Calculated properties

r2SCAN with HSE06 band edges run on monoclinic Bi6MgO8(SO4)2 in C2, monoclinic, point defect Li_{Mg} finished: unpaired electrons (charge +1) = 0.00, unpaired electrons (charge 0) = 1, unpaired electrons (charge -1) = 0.00